| formula | symmetry | case | theory | remark | Eb of one added Fe atom [eV] |
|---|---|---|---|---|---|
| ordered Mg0.2Zn0.8Te | #156 | Fe interstitial (Fe_i) | r²SCAN+rVV10 | with one Zn atom pushed out of its site, with the framework broken | -2.71 |